Compound; Space group; Method; Calculated band gap [eV]
rhombohedral C3MoTa2V; No. 160; vdW-DF-cx; 0.00